Calculated properties

Compound  Space group  Case  Theory  Remark  (0/-) acceptor level above the valence band [eV]  (0/-) acceptor level below the conduction band [eV]
BaSb2F12  P-1  S on F's site, site 2i at 0.24 0.4 0.55  r2SCAN+rVV10 with HSE06 band edges  further charges may be stable  5.79  1.60